* Cs2PdH4 (space group P42/mnm, no. 136): r2SCAN+rVV10 rms displacement of Cs along c at 298 K 0.195 Å, square root of the mean-square displacement (MSD) of Cs along an axis normal to c at 298 K 0.180 Å, rms displacement of Pd along c at 298 K 0.173 Å, square root of the mean-square displacement (MSD) of Pd along an axis normal to c at 298 K 0.158 Å, rms displacement of H along c at 298 K 0.219 Å, square root of the mean-square displacement (MSD) of H along an axis normal to c at 298 K 0.234 Å
* OsGa3 (space group P42/mnm, no. 136): r2SCAN meta-GGA rms displacement of Os along c at 298 K 0.056 Å, square root of the mean-square displacement (MSD) of Os along an axis normal to c at 298 K 0.052 Å, rms displacement of Ga along c at 298 K 0.091 Å, square root of the mean-square displacement (MSD) of Ga along an axis normal to c at 298 K 0.084 Å
* ZnIrF6 (space group R-3, no. 148): r2SCAN meta-GGA rms displacement of Zn along c at 298 K 0.101 Å, square root of the mean-square displacement (MSD) of Zn along an axis normal to c at 298 K 0.114 Å, rms displacement of Ir along c at 298 K 0.086 Å, square root of the mean-square displacement (MSD) of Ir along an axis normal to c at 298 K 0.098 Å, rms displacement of F along c at 298 K 0.127 Å, square root of the mean-square displacement (MSD) of F along an axis normal to c at 298 K 0.128 Å
* K5AuO2I2 (space group Pbam): r2SCAN+rVV10 root mean square displacement (RMSD) of K along the crystallographic a axis at 298 K 0.140 Å, square root of the b-axis mean-square displacement of K at 298 K 0.138 Å, rms displacement of K along c at 298 K 0.134 Å, root mean square displacement (RMSD) of Au along the crystallographic a axis at 298 K 0.109 Å, square root of the b-axis mean-square displacement of Au at 298 K 0.102 Å, rms displacement of Au along c at 298 K 0.102 Å
* Ba3Ta2O7 (space group I4/mmm, no. 139): r2SCAN meta-GGA rms displacement of Ba along c at 298 K 0.074 Å, square root of the mean-square displacement (MSD) of Ba along an axis normal to c at 298 K 0.081 Å, rms displacement of Ta along c at 298 K 0.056 Å, square root of the mean-square displacement (MSD) of Ta along an axis normal to c at 298 K 0.052 Å, rms displacement of O along c at 298 K 0.077 Å, square root of the mean-square displacement (MSD) of O along an axis normal to c at 298 K 0.082 Å
* ZnNiGaO4 (space group C2/c): r2SCAN+U root mean square displacement (RMSD) of Ga along the crystallographic a axis at 298 K 0.062 Å, square root of the b-axis mean-square displacement of Ga at 298 K 0.062 Å, rms displacement of Ga along c at 298 K 0.059 Å, root mean square displacement (RMSD) of O along the crystallographic a axis at 298 K 0.067 Å, square root of the b-axis mean-square displacement of O at 298 K 0.067 Å, rms displacement of O along c at 298 K 0.069 Å
* Ga5P3Se3 (space group Pmm2): r2SCAN meta-GGA root mean square displacement (RMSD) of Ga along the crystallographic a axis at 298 K 0.091 Å, square root of the b-axis mean-square displacement of Ga at 298 K 0.090 Å, rms displacement of Ga along c at 298 K 0.092 Å, root mean square displacement (RMSD) of P along the crystallographic a axis at 298 K 0.081 Å, square root of the b-axis mean-square displacement of P at 298 K 0.084 Å, rms displacement of P along c at 298 K 0.083 Å
* Gd2Si2O7 (space group P21/c, no. 14): r2SCAN meta-GGA root mean square displacement (RMSD) of O along the crystallographic a axis at 298 K 0.095 Å, square root of the b-axis mean-square displacement of O at 298 K 0.095 Å, rms displacement of O along c at 298 K 0.098 Å
* LiAl(CN2)2 (space group Pbcn, no. 60): r2SCAN meta-GGA root mean square displacement (RMSD) of Li along the crystallographic a axis at 298 K 0.126 Å, square root of the b-axis mean-square displacement of Li at 298 K 0.130 Å, rms displacement of Li along c at 298 K 0.133 Å, root mean square displacement (RMSD) of Al along the crystallographic a axis at 298 K 0.063 Å, square root of the b-axis mean-square displacement of Al at 298 K 0.078 Å, rms displacement of Al along c at 298 K 0.072 Å
* Mn3V2O8 (space group Cmce, no. 64): r2SCAN+U root mean square displacement (RMSD) of Mn along the crystallographic a axis at 298 K 0.078 Å, square root of the b-axis mean-square displacement of Mn at 298 K 0.092 Å, rms displacement of Mn along c at 298 K 0.083 Å, root mean square displacement (RMSD) of V along the crystallographic a axis at 298 K 0.072 Å, square root of the b-axis mean-square displacement of V at 298 K 0.065 Å, rms displacement of V along c at 298 K 0.067 Å
* BaGa(BO3)F2 (space group P63/m): r2SCAN meta-GGA rms displacement of O along c at 298 K 0.119 Å, square root of the mean-square displacement (MSD) of O along an axis normal to c at 298 K 0.075 Å, rms displacement of F along c at 298 K 0.093 Å, square root of the mean-square displacement (MSD) of F along an axis normal to c at 298 K 0.121 Å
* Ba2CuGe2O7 (space group P-421m): r2SCAN meta-GGA rms displacement of O along c at 298 K 0.106 Å, square root of the mean-square displacement (MSD) of O along an axis normal to c at 298 K 0.135 Å
* BaCu2SnS4 (space group P3121, no. 152): r2SCAN meta-GGA rms displacement of S along c at 298 K 0.099 Å, square root of the mean-square displacement (MSD) of S along an axis normal to c at 298 K 0.101 Å
* BaCa3Ge2 (space group Pmc21): r2SCAN meta-GGA root mean square displacement (RMSD) of Ge along the crystallographic a axis at 298 K 0.116 Å, square root of the b-axis mean-square displacement of Ge at 298 K 0.110 Å, rms displacement of Ge along c at 298 K 0.117 Å
* Ba4RhSbO8 (space group Cmmm, no. 65): r2SCAN meta-GGA root mean square displacement (RMSD) of Sb along the crystallographic a axis at 298 K 0.054 Å, square root of the b-axis mean-square displacement of Sb at 298 K 0.061 Å, rms displacement of Sb along c at 298 K 0.054 Å, root mean square displacement (RMSD) of O along the crystallographic a axis at 298 K 0.092 Å, square root of the b-axis mean-square displacement of O at 298 K 0.096 Å, rms displacement of O along c at 298 K 0.092 Å
* SrCuSeF (space group P4/nmm, no. 129): r2SCAN meta-GGA rms displacement of Sr along c at 298 K 0.099 Å, square root of the mean-square displacement (MSD) of Sr along an axis normal to c at 298 K 0.090 Å, rms displacement of Cu along c at 298 K 0.133 Å, square root of the mean-square displacement (MSD) of Cu along an axis normal to c at 298 K 0.175 Å, rms displacement of Se along c at 298 K 0.112 Å, square root of the mean-square displacement (MSD) of Se along an axis normal to c at 298 K 0.100 Å
* K2AuPO4 (space group P21/m): r2SCAN meta-GGA root mean square displacement (RMSD) of P along the crystallographic a axis at 298 K 0.123 Å, square root of the b-axis mean-square displacement of P at 298 K 0.105 Å, rms displacement of P along c at 298 K 0.096 Å, root mean square displacement (RMSD) of O along the crystallographic a axis at 298 K 0.156 Å, square root of the b-axis mean-square displacement of O at 298 K 0.141 Å, rms displacement of O along c at 298 K 0.123 Å
* Mg2VO3 (space group Immm, no. 71): r2SCAN+U root mean square displacement (RMSD) of O along the crystallographic a axis at 298 K 0.064 Å, square root of the b-axis mean-square displacement of O at 298 K 0.065 Å, rms displacement of O along c at 298 K 0.063 Å
* K3GeO3(NH2) (space group P-1, no. 2): r2SCAN meta-GGA root mean square displacement (RMSD) of O along the crystallographic a axis at 298 K 0.126 Å, square root of the b-axis mean-square displacement of O at 298 K 0.128 Å, rms displacement of O along c at 298 K 0.133 Å, root mean square displacement (RMSD) of N along the crystallographic a axis at 298 K 0.137 Å, square root of the b-axis mean-square displacement of N at 298 K 0.152 Å, rms displacement of N along c at 298 K 0.106 Å
* 2H-CuGaO2 (space group P63/mmc, no. 194): r2SCAN meta-GGA rms displacement of Cu along c at 298 K 0.059 Å, square root of the mean-square displacement (MSD) of Cu along an axis normal to c at 298 K 0.112 Å, rms displacement of Ga along c at 298 K 0.072 Å, square root of the mean-square displacement (MSD) of Ga along an axis normal to c at 298 K 0.058 Å, rms displacement of O along c at 298 K 0.063 Å, square root of the mean-square displacement (MSD) of O along an axis normal to c at 298 K 0.070 Å
* ZnP2 (space group Pna21, no. 33): r2SCAN meta-GGA root mean square displacement (RMSD) of Zn along the crystallographic a axis at 298 K 0.089 Å, square root of the b-axis mean-square displacement of Zn at 298 K 0.091 Å, rms displacement of Zn along c at 298 K 0.092 Å, root mean square displacement (RMSD) of P along the crystallographic a axis at 298 K 0.081 Å, square root of the b-axis mean-square displacement of P at 298 K 0.078 Å, rms displacement of P along c at 298 K 0.079 Å
* Hf3Si2 (space group P4/mbm): r2SCAN meta-GGA rms displacement of Hf along c at 298 K 0.061 Å, square root of the mean-square displacement (MSD) of Hf along an axis normal to c at 298 K 0.057 Å, rms displacement of Si along c at 298 K 0.065 Å, square root of the mean-square displacement (MSD) of Si along an axis normal to c at 298 K 0.061 Å
* Cs2MnP2O7 (space group Pnma, no. 62): r2SCAN+U root mean square displacement (RMSD) of Cs along the crystallographic a axis at 298 K 0.149 Å, square root of the b-axis mean-square displacement of Cs at 298 K 0.145 Å, rms displacement of Cs along c at 298 K 0.145 Å, root mean square displacement (RMSD) of Mn along the crystallographic a axis at 298 K 0.125 Å, square root of the b-axis mean-square displacement of Mn at 298 K 0.090 Å, rms displacement of Mn along c at 298 K 0.113 Å
* InSbO4 (space group P21/c, no. 14): r2SCAN meta-GGA root mean square displacement (RMSD) of O along the crystallographic a axis at 298 K 0.077 Å, square root of the b-axis mean-square displacement of O at 298 K 0.083 Å, rms displacement of O along c at 298 K 0.078 Å